{"formula": "Na₂NiO₂", "sg": "No. 139", "xc": "r2SCAN+U", "unit cell volume (10 atoms) [Å³]": 139.0}
{"formula": "CsLiHgSe₂", "sg": "No. 119", "xc": "MS1", "unit cell volume (Z = 2) [Å³]": 293.5, "volume per atom [Å³]": 29.35}
{"formula": "HfSc₂PdCu₂Zn₃", "sg": "No. 38", "xc": "DFT (r2SCAN)", "unit cell volume [Å³]": 293.5, "number of formula units Z": 2}
{"formula": "CaCoSi₂", "sg": "No. 63", "xc": "DFT (r2SCAN)", "unit cell volume (Z = 4) [Å³]": 265.4}
{"formula": "Cu₂CdSiSTe₂Se", "sg": "No. 8", "xc": "DFT (LDA)", "unit cell volume [Å³]": 368.7, "number of atoms in the cell": 16, "volume per atom [Å³]": 23.04}
{"formula": "GeTaO₄", "sg": "No. 19", "xc": "DFT (r2SCAN)", "unit cell volume [Å³]": 721.0, "number of atoms in the cell": 48}
{"formula": "MgZn3O4", "sg": "P3m1", "xc": "DFT (r2SCAN)", "unit cell volume (8 atoms) [Å³]": 94.50}
{"formula": "Ta2IrAl", "sg": "Pmmm", "xc": "DFT-PBEsol", "unit cell volume (Z = 1) [Å³]": 63.43}
{"formula": "Ni4Sn3Sb", "sg": "C2/m", "xc": "DFT (r2SCAN)", "unit cell volume (32 atoms) [Å³]": 544.0}
{"formula": "In₂GaSb₃", "sg": "No. 44", "xc": "DFT (r2SCAN)", "unit cell volume [Å³]": 396.0, "number of formula units Z": 2, "volume per atom [Å³]": 33.00}
{"formula": "BiIBr₃", "sg": "No. 22", "xc": "DFT (r2SCAN)", "unit cell volume (Z = 16) [Å³]": 3614, "volume per atom [Å³]": 45.17}
{"formula": "Ti₂MoNi", "sg": "No. 123", "xc": "EAM (force field)", "unit cell volume (Z = 1) [Å³]": 62.00}
{"formula": "NaLaHgI₆", "sg": "No. 143", "xc": "DFT-PBE", "unit cell volume (Z = 1) [Å³]": 428.0}
{"formula": "zinc silicate", "sg": "No. 121", "xc": "hybrid DFT (HSE06)", "unit cell volume (14 atoms) [Å³]": 175.3}
{"formula": "TiNb₂Mo₅", "sg": "No. 139", "xc": "DFT-PBEsol", "unit cell volume (16 atoms) [Å³]": 252.2}
{"formula": "BaGd7Sc8O15F", "sg": "Cm", "xc": "DFT (r2SCAN)", "unit cell volume (Z = 2) [Å³]": 1150}